According to r2SCAN meta-GGA, the Mössbauer hyperfine parameters of 121Sb in Co4ScSb2 [P42/mnm] has a Sb isomer shift relative to InSb of 2.73 mm/s, an antimony nuclear quadrupole coupling e²Qq of -3.50 mm/s, a V_zz at the Sb nucleus of 7.99 ×10²¹ V/m² and an asymmetry parameter of the electric field gradient at Sb of 0.07. According to r²SCAN+rVV10, the Mössbauer hyperfine parameters of 121Sb in ordered AlSb0.5P0.5 [P-4m2] has a Sb isomer shift relative to InSb of 1.72 mm/s, an antimony nuclear quadrupole coupling e²Qq of -2.59 mm/s, a V_zz at the Sb nucleus of 5.90 ×10²¹ V/m² and an asymmetry parameter of the electric field gradient at Sb of 0.00. At the r2SCAN meta-GGA level, the Mössbauer hyperfine parameters of 121Sb in double perovskite CrMn2SbO6 shows a Sb isomer shift relative to InSb of 8.00 mm/s, an antimony nuclear quadrupole coupling e²Qq of -1.31 mm/s, a V_zz at the Sb nucleus of 2.99 ×10²¹ V/m² and an asymmetry parameter of the electric field gradient at Sb of 0.25. According to r2SCAN meta-GGA, the 121Sb Mössbauer spectrum of Y5Ga2Sb [I4/mcm] has a Sb isomer shift relative to InSb of 1.69 mm/s, an antimony nuclear quadrupole coupling e²Qq of 2.45 mm/s, a V_zz at the Sb nucleus of -5.60 ×10²¹ V/m² and an asymmetry parameter of the electric field gradient at Sb of 0.00.